Simulation summary

Compound; Symmetry; Method; Remark; Result
zirconium iron silicide (Zr₁₆FeSi₇); I422; r2SCAN; -; magnetic moment 1.13 μB per formula unit
lanthanum zinc phosphide (La₂ZnP₄); P2₁; HSE06; -; net moment per formula unit 0.00 μB
manganese orthotellurate; R3̄; r2SCAN+rVV10; other calculations of this phase find no net moment; net magnetic moment 15.0 μB/formula unit
lanthanum iridium germanide (La₂IrGe₂); I4₁/amd; r2SCAN; -; total spin moment per formula unit 0.00 μB